r²SCAN gives Ba4Nb2O9 (space group P-3m1) an energy above hull of 26 meV/atom, a cohesive energy of 6.22 eV/atom and a density of 5.74 g/cm³.
r²SCAN predicts that alpha-potassium aluminum hydride has an energy above hull of 0.0 meV/atom, a cohesive energy of 2.57 eV/atom and a density of 1.28 g/cm³. In experiments on it, the density is 1.24 g/cm³.
r²SCAN+U gives triclinic FeNbF6 (space group P-1) an energy above hull of 2 meV/atom and a density of 3.82 g/cm³.
r²SCAN+rVV10 predicts that monoclinic C4H18B10N2 (space group C2/c) has an energy above hull of 253 meV/atom, a cohesive energy of 4.36 eV/atom and a density of 1.16 g/cm³.
r²SCAN+U predicts that cubic Ca3Ge3Mo2O12 (space group Ia-3d) has an energy above hull of 0.0 meV/atom and a density of 4.86 g/cm³.
r²SCAN predicts that rhombohedral BiScF6 (space group R-3) has an energy above hull of 60 meV/atom, a cohesive energy of 4.82 eV/atom, a density of 4.33 g/cm³ and a formation energy with spin-orbit coupling of -3.296 eV/atom.
r²SCAN predicts that rhombohedral SrAm2(PO4)2 (space group R-3m) has an energy above hull of 26 meV/atom, a cohesive energy of 5.75 eV/atom, a density of 7.53 g/cm³ and a formation energy with spin-orbit coupling of -2.957 eV/atom.
r²SCAN predicts that orthorhombic RbCuZrS3 (space group Cmcm) has an energy above hull of 0.0 meV/atom, a cohesive energy of 4.69 eV/atom and a density of 4.09 g/cm³.
r²SCAN+U predicts that monoclinic Ni7(PO4)6 (space group C2/m) has an energy above hull of 94 meV/atom and a density of 3.59 g/cm³.
r²SCAN+U predicts that orthorhombic K2NaFeO3 (space group Cmme) has an energy above hull of 0.0 meV/atom and a density of 2.99 g/cm³.
r²SCAN predicts that monoclinic YIn3S6 (space group P21/m) has an energy above hull of 34 meV/atom, a cohesive energy of 4.05 eV/atom and a density of 4.78 g/cm³. Measurements on YIn3S6 (orthorhombic, Pbam) find a density of 4.38 g/cm³ (directly measured density).
r²SCAN+rVV10 predicts that monoclinic Tl2ZrBr2Cl4 (space group C2/m) has an energy above hull of 2 meV/atom, a cohesive energy of 3.77 eV/atom, a density of 5.13 g/cm³ and a formation energy with spin-orbit coupling of -1.624 eV/atom.
r²SCAN gives monoclinic Ag3PdF7 (space group Cm) an energy above hull of 29 meV/atom, a cohesive energy of 3.07 eV/atom and a density of 6.06 g/cm³.
r²SCAN+rVV10 predicts that monoclinic K2AmCl6 (space group P21/c) has an energy above hull of 35 meV/atom, a cohesive energy of 3.50 eV/atom, a density of 3.35 g/cm³ and a formation energy with spin-orbit coupling of -2.168 eV/atom.
r²SCAN+rVV10 gives orthorhombic ordered SbTe0.5S2.5 (space group Cmcm) an energy above hull of 120 meV/atom, a cohesive energy of 3.01 eV/atom, a density of 3.69 g/cm³ and a formation energy with spin-orbit coupling of -0.069 eV/atom.
r²SCAN+U predicts that monoclinic Ag3MnO4 (space group C2/c) has an energy above hull of 128 meV/atom and a density of 6.44 g/cm³.